Simulation summary

formula, space group, theory, total magnetic moment allowing for noncollinear order [μB per formula unit]
Fe₃S₂I₅, "I-4, tetragonal", "r2SCAN+U+rVV10, by a search for non-collinear orders", 0.00